DFT results

crystal	space group	system	observed	theory	remark	result
SrSc2TiS6	C2/m	-	-	r2SCAN	-	average volume per atom 24.2 Å³/atom
Ga3AlSb4	#215	300 K	-	r²SCAN+rVV10	-	frequency at 50% cumulative lattice thermal conductivity 37 1/cm; frequency at 90% cumulative lattice thermal conductivity 69 1/cm
wurtz-kesterite Li2ZnSnSe4	-	-	-	PBE	-	enthalpy of formation -0.82 eV/atom
La2Ag4In5	#71	-	-	r2SCAN	-	plasma frequency 3.74 eV; Fermi-surface rms average of v_F 5.79 ×10⁵ m/s; bulk resistivity × electron mean free path 21.7 ×10⁻¹⁶ Ω m²; minimum plasma frequency 3.12 eV; largest intraband plasma frequency 4.50 eV; best-axis ρλ 15.7 ×10⁻¹⁶ Ω m²
KFe2Al3Si2O10(OH)2	#1	-	-	r²SCAN+U	-	mean Bader basin volume V_Bader of K 20.6 Å^3; mean Bader basin volume V_Bader of Fe 9.5 Å^3; mean Bader basin volume V_Bader of Al 3.4 Å^3; mean Bader basin volume V_Bader of H 2.6 Å^3; mean Bader basin volume V_Bader of Si 2.8 Å^3; mean Bader basin volume V_Bader of O 15.8 Å^3
ThMn2Si2	#139	-	-	r2SCAN	-	normalized volume derivative of the magnetic moment, (V/M)(dM/dV) 0.91; bulk modulus 105 GPa
NaCuAl2O4	#166	(1+1) SL	-	GAM	-	k at 193 nm 0.443; isotropically averaged refractive index n(λ → ∞) 1.939
C32H22F2N6NiS4	#2	-	-	r²SCAN+rVV10	-	1s orbital population per H atom (occupied states) 0.6; normalized first moment of the occupied H 1s projected density of states about the VBM -7.14 eV; 3p orbital population per S atom (occupied states) 4.3; normalized first moment of the occupied S 3p projected density of states about the VBM -3.15 eV; 2p orbital population per F atom (occupied states) 5.2; normalized first moment of the occupied F 2p projected density of states about the VBM -7.11 eV
Bi2Se2S	#160	N-on-Se substitution, under growth conditions most conducive to the defect, on the 3a site at (0, 0, 0.39)	-	r²SCAN+rVV10 with HSE06 band edges	further charges may be stable	formation energy with the Fermi level at midgap 3.00 eV
AgZn2GaO4	#121	Ni-on-Zn substitution	-	r²SCAN with HSE06 band edges	further charges may be stable	E_ZPL (hole capture, initial charge 0) 0.86 eV; lattice reorganization energy λ (h⁺ capture, initial q = 0) 0.32 eV; avg. phonon energy (h⁺ capture at q = 0) 33 meV; HR factor S, lower limit (h⁺ capture, charge state 0) 9.8; classical hole capture barrier (q = 0) 0.22 eV; peak photon energy emitted if hole capture by the 0 charge state is radiative 0.53 eV
LaZnPO	#129	-	band gap = 1.5 eV (approximate)	GW (G0W0 from r²SCAN)	-	computed E_g (direct) 1.67 eV; VBM quasiparticle weight Z 0.77; Z_CBM 0.80; computed E_gap with SO coupling 1.64 eV; computed direct gap E_g,dir with spin-orbit coupling included 1.64 eV
PbPa2O6	#162	-	-	r²SCAN+rVV10	-	average volume per atom 16.8 Å³/atom